First-principles data

## Cr2Cu3CaSb2O12 (space group Pn-3)
r2SCAN+U results
asymmetry parameter η of the Cr EFG tensor: 0.00
Cr quadrupolar coupling constant CQ (absolute value): 2.88 MHz
frequency of the uppermost Cr NQR line: 1.44 MHz
principal component of the electric field gradient at the antimony site: -1.57 ×10²¹ V/m²
asymmetry parameter η of the Sb EFG tensor: 0.00
Sb quadrupolar coupling constant CQ (absolute value): 20.6 MHz

## Mn4Zn3YO12 (space group Im-3)
r2SCAN+U results
asymmetry parameter η of the Mn EFG tensor: 0.00
Mn quadrupolar coupling constant CQ (absolute value): 8.13 MHz
frequency of the uppermost Mn NQR line: 2.44 MHz
principal component of the electric field gradient at the oxygen site: 7.61 ×10²¹ V/m²
asymmetry parameter η of the O EFG tensor: 0.76
O quadrupolar coupling constant CQ (absolute value): 4.71 MHz

## Zn2Au4MgCa (space group R-3m)
r2SCAN meta-GGA results
asymmetry parameter η of the Zn EFG tensor: 0.00
Zn quadrupolar coupling constant CQ (absolute value): 12.5 MHz
frequency of the uppermost Zn NQR line: 3.76 MHz

## Rh4Cu3SrO12 (space group Im-3)
r2SCAN+U results
asymmetry parameter η of the Rh EFG tensor: 0.00
principal component of the electric field gradient at the oxygen site: 8.79 ×10²¹ V/m²
asymmetry parameter η of the O EFG tensor: 0.83
O quadrupolar coupling constant CQ (absolute value): 5.44 MHz
frequency of the uppermost O NQR line: 1.48 MHz

## Mg2Hg2SF6 (space group Fd-3m)
r2SCAN meta-GGA results
asymmetry parameter η of the F EFG tensor: 0.18

## ordered Cs0.25Li0.75CaBr3 (space group Im-3)
r2SCAN+rVV10 results
asymmetry parameter η of the Ca EFG tensor: 0.00
Ca quadrupolar coupling constant CQ (absolute value): 0.387 MHz
frequency of the uppermost Ca NQR line: 0.083 MHz
principal component of the electric field gradient at the bromine site: -8.14 ×10²¹ V/m²
asymmetry parameter η of the Br EFG tensor: 0.65
Br quadrupolar coupling constant CQ (absolute value): 60.8 MHz

## Ir3NiLa2 (space group R-3m)
r2SCAN meta-GGA results
asymmetry parameter η of the La EFG tensor: 0.00
principal component of the electric field gradient at the nickel site: -1.50 ×10²¹ V/m²
asymmetry parameter η of the Ni EFG tensor: 0.00

## VLiTe2 (space group C2/m)
r2SCAN meta-GGA results
asymmetry parameter η of the Te EFG tensor: 0.92